Calculated properties

| crystal | symmetry | method | result |
|---|---|---|---|
| MgO8S2Sr | R-3, No. 148 | r2SCAN meta-GGA | band gap pressure coefficient 108 meV/GPa; calculated V(dE_g/dV) -6.76 eV; calculated logarithmic volume derivative of the minimum direct bandgap -6.51 eV; bulk modulus −V(∂P/∂V) 62.4 GPa |
| GaInMgSe4 | I-4, No. 82 | r2SCAN+rVV10 | band gap pressure coefficient 51.2 meV/GPa; calculated V(dE_g/dV) -1.81 eV; calculated logarithmic volume derivative of the minimum direct bandgap -1.81 eV; bulk modulus −V(∂P/∂V) 35.3 GPa |
| O12TeY6 | R-3, No. 148 | r2SCAN meta-GGA | band gap pressure coefficient 19.3 meV/GPa; calculated V(dE_g/dV) -2.97 eV; calculated logarithmic volume derivative of the minimum direct bandgap -3.29 eV; bulk modulus −V(∂P/∂V) 154 GPa |
| O7TaY3 | P-1, No. 2 | r2SCAN meta-GGA | band gap pressure coefficient -4.6 meV/GPa; calculated V(dE_g/dV) 0.75 eV; calculated logarithmic volume derivative of the minimum direct bandgap 0.51 eV; bulk modulus −V(∂P/∂V) 163 GPa |
| C24H18BrCo2KO8 | P-1, No. 2 | r2SCAN+rVV10 | band gap pressure coefficient 85.9 meV/GPa; calculated V(dE_g/dV) -1.47 eV; calculated logarithmic volume derivative of the minimum direct bandgap -1.47 eV; bulk modulus −V(∂P/∂V) 17.1 GPa |
| PZn | Pbca, No. 61 | r2SCAN meta-GGA | band gap pressure coefficient -41.0 meV/GPa; calculated V(dE_g/dV) 3.51 eV; calculated logarithmic volume derivative of the minimum direct bandgap -1.01 eV; bulk modulus −V(∂P/∂V) 85.6 GPa |
| F5O2Sb3 | P2/c, No. 13 | r2SCAN+rVV10 | band gap pressure coefficient -58.3 meV/GPa; calculated V(dE_g/dV) 1.36 eV; calculated logarithmic volume derivative of the minimum direct bandgap 1.36 eV; bulk modulus −V(∂P/∂V) 23.4 GPa |
| O8Pb2Ti3 | C2/m, No. 12 | r2SCAN+rVV10 | band gap pressure coefficient -56.6 meV/GPa; calculated V(dE_g/dV) 4.69 eV; calculated logarithmic volume derivative of the minimum direct bandgap 4.45 eV; bulk modulus −V(∂P/∂V) 82.9 GPa |
| AgF5Te | Pnma, No. 62 | r2SCAN+rVV10 | band gap pressure coefficient -61.2 meV/GPa; calculated V(dE_g/dV) 2.08 eV; calculated logarithmic volume derivative of the minimum direct bandgap 2.08 eV; bulk modulus −V(∂P/∂V) 33.9 GPa |
| CrCuGeS4 | Imma, No. 74 | r2SCAN meta-GGA | band gap pressure coefficient 5.6 meV/GPa; calculated V(dE_g/dV) -0.53 eV; calculated logarithmic volume derivative of the minimum direct bandgap -0.53 eV; d ln μ/d ln V of the magnetic moment μ 0.45; bulk modulus −V(∂P/∂V) 95.3 GPa |